RbMn$_2$Cl$_5$ in Cmcm / hybrid DFT (HSE06) / sizes of the largest moments within atomic spheres (Mn) 4.46 μB
Hf$_4$BiSbAs$_2$ in P$\bar{6}$m2 / DFT (r2SCAN) / mean interband ε2 from 800 to 2500 nm 35
Pmmn CuTe(001) on Fm-3m HoN(100) / r2SCAN+rVV10 / shortest distance across 3.32 Å / interface dipole 1.17 eV
Rh2O3(II)-type indium oxide, S-for-O substitution, 8d site (0.15, 0.39, 0.4) / r2SCAN with HSE06 band edges (remark: further charges may be stable) / zero phonon line (electron capture at charge +1) 1.37 eV / relaxation energy (electron capture at charge +1) 0.72 eV / mean phonon energy (electron capture at charge +1) 47 meV / lower bound on the Huang Rhys factor (electron capture at charge +1) 15.4 / classical barrier to nonradiative capture (electron capture at charge +1) 0.14 eV / emission peak if radiative (electron capture at charge +1) 0.64 eV
brownmillerite barium indate, uniaxially strained by +2.4% along [100], zero transverse strain / DFT-PBEsol (remark: doubtful) / static dielectric constant 17.4
Ti$_4$SnO$_{10}$ in P$\bar{1}$ / r2SCAN shifted to the HSE06 gap / refractive index at long wavelengths 2.32 / electronic permittivity 5.38 / refractive index at 589 nm 2.41 / birefringence at long wavelengths 0.185 / birefringence at 589 nm 0.199 / Abbe number 19
tetragonal perovskite strontium hafnate, Cl-for-O substitution, Wyckoff site 4a, x = 0, y = 0, z = 0.25 / r2SCAN with HSE06 band edges (remark: The perfect crystal gains by a distortion that a defect or a carrier set off in another calculation, so it is probably unstable at 0 K, and these numbers are for the undistorted form) / transition level above valence band (+1/0) 5.71 eV / transition level below conduction band (+1/0) 0.01 eV
KAg2PSe4 in I-42m / r2SCAN+rVV10 / gap slope with pressure -58.8 meV/GPa / calculated gap slope with log volume 2.00 eV / calculated least direct gap slope with log volume 5.33 eV / hydrostatic bulk modulus 34.0 GPa